Calculated properties

crystal & space group & method & result \\
\hline
cubic Cs$_{3}$FO$_{4}$Te & P$\bar{4}$3m, #215 & r²SCAN & unit-cell volume 236.1 Å³; number of atoms in the cell 9 \\
orthorhombic Ag$_{3}$Al$_{3}$Ti$_{2}$ & Pmmm, #47 & MACE-MPA-0 (machine-learned potential) & unit-cell volume (8 atoms) 132.4 Å³; volume per atom 16.55 Å³ \\
orthorhombic B$_{4}$TaY & Cmmm, #65 & r²SCAN & unit-cell volume 262.8 Å³; number of formula units Z 4 \\
rhombohedral F$_{3}$RbSn & R3m, #160 & r²SCAN & unit-cell volume (hexagonal axes) 321.8 Å³; number of formula units Z 3 \\